Formula & Symmetry & Case & Theory & Remark & Result \\
\hline
tetragonal BAl4N2As3 & I-4m2 & - & PET-OMAD-S (machine-learned potential) & - & wavenumber of the lowest-lying optical phonon at the Brillouin zone centre (negative if imaginary) 84.18 cm-1 \\
orthorhombic Ba3Pt2Zn9 & Immm & - & r²SCAN & - & E_form -0.36 eV per atom \\
56.1HfO2-18.7La2O3-17.3Al2O3-7.9Ta2O5 glass (mol%) & - & - & r2SCAN+rVV10 & a learned potential made the glass; this method failed its lab check; its conductivities tend to be low & κAF at room temperature 0.772 W m-1 K-1; heat diffusivity at room temperature 0.328 mm²/s \\
orthorhombic Na2AgP & Cmcm & neutral H interstitial (H_i), 32-atom supercell, elemental reference states & r²SCAN & - & defect formation enthalpy ΔHf 0.94 eV \\
tetragonal InAl2NAs2 & I-4m2 & +3% (001) biaxial strain, out-of-plane dimension fixed & TPSSh & - & calculated smallest valence-to-conduction band gap at the same k-point 0.288 eV \\
monoclinic Ti2Cr4Si3C3 & C2/c & - & r²SCAN & - & Cr–C nearest-neighbor distance 1.96 Å; Ti–C nearest-neighbor distance 2.13 Å; Cr–Si nearest-neighbor distance 2.51 Å \\
Sr3Co3O8 & Cm & - & r2SCAN+U & - & net spin moment 0.21 μ_B/atom \\
hexagonal Ba3Zn3Bi & P63/m & - & r²SCAN & - & ⟨V_Bader⟩(Ba) 34.3 Å^3; ⟨V_Bader⟩(Zn) 26.0 Å^3; ⟨V_Bader⟩(Bi) 63.4 Å^3 \\
Ru4Fe2NiAl7 & C2/m & - & HSE06 & - & D(E) averaged from about 0.4 eV below to about 0.4 eV above EF 0.220 states/eV per atom; spin polarization P close to the Fermi level -32.34 %; max. atomic spin moment ms 2.482 μ_B \\
Pr2H2I3Br & P3m1 & - & r2SCAN+rVV10 & - & E_form -1.52 eV per atom \\
cubic Ru2MnGe & Fm-3m & - & r²SCAN & - & mean phonon frequency ⟨ω⟩ for Ru atoms 171 cm-1; mean phonon frequency ⟨ω⟩ for Mn atoms 242 cm-1; mean phonon frequency ⟨ω⟩ for Ge atoms 190 cm-1 \\
trigonal HfPtS4 & P-3m1 & same cell size and shape as TiPtS4 & SCAN & - & calculated smallest valence-to-conduction band gap at the same k-point 1.513 eV \\
monoclinic CsKLi2ZrSe4 & P2 & - & PBEsol & - & volume per atom 29.6 A^3/atom \\
hexagonal La7Pd3 (0001) surface & P63mc & top layer La, then 3 La and, on the other side, top layer 3 Pd, then 3 La & r²SCAN & - & avg. surface energy γs 0.89 J m-2; directionally averaged mean tensile surface stress f 0.0 N/m \\
La4Pd3Zn & Pmm2 & - & r²SCAN & - & resistivity–mean free path product along the worst axis 28.7 ×10⁻¹⁶ Ω m² \\
rhombohedral GaSb3(PO4)6 & R3 & - & r²SCAN & - & K0 72 GPa \\